Computed values

- La5C2Cl9 [P-1]: r²SCAN compression modulus 38 GPa
- SrCaGa2N2 [P4mm], at 600 K: r²SCAN (remark: metallic, and in good metals electrons carry most of the heat; the lattice part leaves out scattering by electrons, so may be too high) lattice component of thermal conductivity (κl) 1.2 W/m·K, kL (no isotope scattering) 1.2 W/m·K, phonon thermal conductivity κph in grains of size 100 nm 1.1 W/m·K, lattice thermal diffusivity (D_lat) 0.53 mm²/s, volumetric heat capacity at constant volume 2.30 MJ/(m³ K), specific-heat-weighted anharmonic phonon linewidth in percent of frequency 6.7
- RuSe4 [C2/m]: r2SCAN+D3(BJ) E_form -0.20 eV/atom
- V2TaGe6 [C222]: MACE-MPA-0 (machine-learned potential) wavenumber of the lowest-lying optical phonon at the Brillouin zone centre (negative if imaginary) 102.7 1/cm